Simulation summary

DFT (r2SCAN) run on BeInAlS4 (#82) finished: energy above the convex hull = 9 meV per atom, cohesive energy per atom = 4.15 eV per atom, volumetric mass density = 3.15 g/cm³
DFT (r2SCAN) run on Fe2Ni3Pd2 (#12) finished: μ_Fe = 3.21 Bohr magnetons, μ_Pd = 0.31 Bohr magnetons